Computed values

Task: estimate the DFT-r2SCAN result for orthorhombic MnNbGe (Pnma, no. 62).
Answer: current spin polarization -12 %, minimum plasma energy ħω_p over all directions 2.38 eV, maximum plasma frequency over all directions 2.76 eV, resistivity–mean free path product 21.9 10⁻¹⁶ Ω m², ρλ along the best axis 19.8 10⁻¹⁶ Ω m² and ρλ along the worst axis 26.0 10⁻¹⁶ Ω m²

Q: What does DFT-r2SCAN give for cubic PtFe2Ge (F-43m, no. 216)?
A: The current spin polarization is 84 %, the minimum plasma energy ħω_p over all directions is 5.68 eV, the maximum plasma frequency over all directions is 5.68 eV, the resistivity–mean free path product is 11.9 10⁻¹⁶ Ω m², the ρλ along the best axis is 11.9 10⁻¹⁶ Ω m² and the ρλ along the worst axis is 11.9 10⁻¹⁶ Ω m².

Task: estimate the DFT-r2SCAN result for L12 Fe3Pt (Pm-3m).
Answer: current spin polarization 42 %, minimum plasma energy ħω_p over all directions 6.18 eV, maximum plasma frequency over all directions 6.18 eV, resistivity–mean free path product 8.1 10⁻¹⁶ Ω m², ρλ along the best axis 8.1 10⁻¹⁶ Ω m² and ρλ along the worst axis 8.1 10⁻¹⁶ Ω m²

Q: What does DFT-r2SCAN give for Mn3Pt (P-4m2)?
A: The current spin polarization is 0.0 %, the minimum plasma energy ħω_p over all directions is 3.44 eV, the maximum plasma frequency over all directions is 3.98 eV, the resistivity–mean free path product is 13.9 10⁻¹⁶ Ω m², the ρλ along the best axis is 13.2 10⁻¹⁶ Ω m² and the ρλ along the worst axis is 15.3 10⁻¹⁶ Ω m².

Task: estimate the DFT-r2SCAN result for CaCu5-type Ni5Y.
Answer: current spin polarization 8 %, minimum plasma energy ħω_p over all directions 4.17 eV, maximum plasma frequency over all directions 4.81 eV, resistivity–mean free path product 10.6 10⁻¹⁶ Ω m², ρλ along the best axis 8.6 10⁻¹⁶ Ω m² and ρλ along the worst axis 12.1 10⁻¹⁶ Ω m²

Q: What does DFT-r2SCAN give for cubic GaMn3C (Pm-3m, no. 221)?
A: The current spin polarization is 0.0 %, the minimum plasma energy ħω_p over all directions is 2.30 eV, the maximum plasma frequency over all directions is 2.30 eV, the resistivity–mean free path product is 23.5 10⁻¹⁶ Ω m², the ρλ along the best axis is 23.5 10⁻¹⁶ Ω m² and the ρλ along the worst axis is 23.5 10⁻¹⁶ Ω m².